Simulation summary

Ti4GaSiC2 (P-6m2)
functional: WC
D(E) averaged from about 0.4 eV below to about 0.4 eV above EF: 0.377 states/eV per atom

GdCuW2O8 (P-1)
functional: r2SCAN+U
E_form: -2.39 eV per atom

Ta2WB2 (P4/mbm)
functional: DFT-r2SCAN
lightness in the CIE L*a*b* color space: 77
a*: 3
b* value: 3
metric chroma C*ab: 5

Te2SeSO8 (Cm), +2% biaxial strain in the (010) plane
functional: DFT-r2SCAN
V/N: 16.0 Å3/atom

zinc oxide (ZnO) (P3m1), -1.2% biaxial strain in the (0001) plane
functional: DFT-HSE06
a-axis length: 3.199 Å
cell length c: 13.28 Å
mass density: 5.742 g/cc
⟨dNN⟩: 1.969 Å
distance from zinc to the closest atom in its first coordination shell: 1.968 Å
largest Zn–ligand distance in the first coordination shell: 1.976 Å
measured: unstrained ZnO (P63mc): density 5.6 g/cm³ (pigment)

La2TiIr3P4 (P-4m2)
functional: DFT-r2SCAN
imaginary part of the interband dielectric function at 0.5 eV: 42
imaginary part of the interband dielectric function at 0.75 eV: 43
imaginary part of the interband dielectric function at 1 eV: 28
imaginary part of the interband dielectric function at 1.25 eV: 17
imaginary part of the interband dielectric function at 1.5 eV: 17
imaginary part of the interband dielectric function at 2 eV: 13

2D heterostructure Sb2Te3/InSe
functional: r2SCAN+rVV10
interlayer binding energy: 13.3 meV Å⁻²
interfacial distance: 3.52 Å
interface dipole energy: -0.0860 eV

In4AlN3Sb2 (Cm)
functional: DFT-HSE06
calculated electronic band gap: 0.00 eV

BaCa2BiAs (P4mm)
functional: r2SCAN + spin-orbit coupling
undoped electrical conductivity over relaxation time along the a axis at 900 K: 0.0020 ×10¹⁸ per Ω m s
intrinsic c-axis conductivity per unit relaxation time (σc/τ) at T = 900 K: 0.0010 ×10¹⁸ per Ω m s

Cs2PbS2 (P2_1/c)
functional: r2SCAN+rVV10
dNN(Pb–S): 2.63 Å
dNN(Cs–S): 3.44 Å

Cs2ScInBr6 (R-3)
functional: r2SCAN+rVV10
G: 3.5 GPa
Young's modulus: 10.0 GPa
Poisson ratio: 0.41
mass density: 4.09 g/cc
K: 17.7 GPa
universal anisotropy index A^U: 3.5

MgCdGe2P4 (I-4)
functional: strained cells' stresses (r2SCAN)
longitudinal (P-wave) modulus fed into AMSET: 122 GPa

magnesium orthosilicate (Mg2SiO4) (P-3m1), F substituting for O (FO), site 6i at 0.19 0.81 0.22
functional: DFT-HSE06
transition level ε(+1/-1) measured from the VBM: 5.19 eV
transition level ε(+1/-1) measured down from the CBM: 1.48 eV

LaIr12B6 (R-3m)
functional: DFT-r2SCAN
E_form: -0.34 eV per atom

La5SbTe4 (I4/mmm)
functional: r2SCAN+rVV10
lightness in the CIE L*a*b* color space: 53
a*: 2
b* value: -1
metric chroma C*ab: 2

TlLu(CO3)2 (C2/c)
functional: DFT-r2SCAN
energy separation between the two highest valence bands: 0.00 eV